r²SCAN run on Zr2NiIr (Amm2) finished: heat of formation = -0.71 eV/atom
r²SCAN run on Fr2AmO3 (Cmc21) finished: E above hull = 0.0 meV per atom, ρ = 8.20 g/cm³, formation energy with SOC = -2.205 eV/atom
PBEsol run on In3Al2P3As2 (R3m) finished: heat of formation = -0.30 eV/atom
r²SCAN+rVV10 run on C17H16N2S (P-1) finished: E above hull = 220 meV per atom, crystal binding energy relative to isolated atoms = 5.00 eV/atom, ρ = 1.34 g/cm³
r²SCAN with spin–orbit coupling run on V5S4 (I4/m) finished: magnetic anisotropy constant K = -0.082 MJ/m³, E_MAE = -0.014 meV per magnetic atom
r²SCAN run on CaPd3P (P4/nmm) finished: dip position in the reflection spectrum = 410 nm, reflectance at the dip minimum = 44 %
r²SCAN+SOC run on SrAgCu2Sb2 (P-3m1), In substituting for Sb, 1 in 8 finished: D(E) averaged from about 0.4 eV below to about 0.4 eV above E_F = 0.338 states/eV per atom
PBEsol run on Fe9AlZn2 (P-3m1) finished: incompressibility = 152 GPa
PBEsol run on SrYGa8 (C2/m) finished: heat of formation = -0.42 eV/atom
r²SCAN run on Sr3AuGa3Ge2 (P-62m) finished: abs. cross section per particle volume (small sphere in water, 400–700 nm) = 15 μm²/μm³, abs. cross section per particle volume (small sphere in water, 700–1350 nm) = 3.2 μm²/μm³
r²SCAN+rVV10 run on K2CuGa3Se6 (C2/c) finished: nearest-neighbour Ga–Se distance = 2.40 angstrom, nearest-neighbour Cu–Se distance = 2.41 angstrom, nearest-neighbour K–Se distance = 3.29 angstrom
PBEsol run on CuAu5As (P4/mmm) finished: shear elastic modulus = 26 GPa, Young's modulus = 73 GPa